DFT results

Q: What does DFT-r2SCAN give for CuHfGe [Pnma]?
A: The weighted surface energy γ̄ (Wulff shape) is 1.70 J m-2, the proportion of the equilibrium particle surface occupied by the dominant facet type is 30 %, the Wulff shape flatness is 1.03, the Wulff shape elongation is 1.02, the sphericity of the Wulff shape is 0.95 and the 5 nm particle formation energy is -0.323 eV per atom.

Task: estimate the DFT-r2SCAN result for La6MoO12 [R-3].
Answer: weighted surface energy γ̄ (Wulff shape) 0.66 J m-2, proportion of the equilibrium particle surface occupied by the dominant facet type 73 %, Wulff shape flatness 1, Wulff shape elongation 1.05, sphericity of the Wulff shape 0.86 and 5 nm particle formation energy -3.344 eV per atom

Q: What does r2SCAN+U give for MnAs2O4 [P4_2/mbc]?
A: The weighted surface energy γ̄ (Wulff shape) is 0.33 J m-2, the proportion of the equilibrium particle surface occupied by the dominant facet type is 62 %, the Wulff shape flatness is 1, the Wulff shape elongation is 1.35, the sphericity of the Wulff shape is 0.90 and the 5 nm particle formation energy is -1.527 eV per atom.

Q: What does r2SCAN+D4 give for triclinic niobium trisulfide?
A: The weighted surface energy γ̄ (Wulff shape) is 0.28 J m-2, the proportion of the equilibrium particle surface occupied by the dominant facet type is 62 %, the Wulff shape flatness is 2.92, the Wulff shape elongation is 1.87, the sphericity of the Wulff shape is 0.65 and the 5 nm particle formation energy is -0.894 eV per atom.